According to r²SCAN, LaGdIr6B4 (P6/mmm) has a formation energy from the elements of -0.71 eV per atom.

According to PET-OMat-S (machine-learned potential), CoCuAl2 (Fm-3m) has a formation energy from the elements of -0.37 eV per atom.

At the LDA level, La4Y2O9 (C2/m) (+1.6% biaxial strain in the (001) plane) shows a theoretical VBM–CBM gap of 3.81 eV.

According to r²SCAN+rVV10, ScZrTc (P4/mmm) (remark: the magnetic order is undecided) has a maximum magnetic moment on an individual atom of 0.56 Bohr magnetons, a Js of 0.00 T, a modulus of the electron spin polarization P(EF) of 0.0 % and an energetic preference for ferromagnetism over the lowest-lying alternative ordering of -1.3 meV per magnetic atom.

At the PBE level, HBSO5 (I212121) shows a V/N of 11.3 Å³/atom.

At the r²SCAN level, K2VO(P2O7) (P4bm) shows a ρ of 2.85 g/cc and an atomization energy per atom of 5.29 eV per atom.

At the PW91 level, ordered In0.5Al0.5Sb (P3m1) shows a theoretical VBM–CBM gap of 0.41 eV.

At the HSE06@PBE level, 2H-SiC (P63mc) (+1.5% biaxial strain in the (10-10) plane) shows a theoretical Eg^dir of 5.009 eV. In experiments on unstrained SiC (3C, F-43m), the smallest direct gap is 6.0 eV (298 K).

According to HSE06, MgZnB4C4 (P2/m) has a formation energy from the elements of 0.00 eV per atom.

According to r²SCAN+rVV10, KH4ClF4 (I-42m) has a formation energy from the elements of -1.77 eV per atom.

At the r²SCAN level, ordered AlSb0.5As0.5 (Pmn21) shows a wavenumber of the lowest-lying optical phonon at the Brillouin zone centre (negative if imaginary) of 64.46 cm⁻¹.

According to HSE06, Hf2N2Se (P63/mmc) has a theoretical lowest direct bandgap of 2.83 eV, a ρ of 10.34 g/cc and a signed distance to the hull of all other phases (positive above) of -115 meV per atom.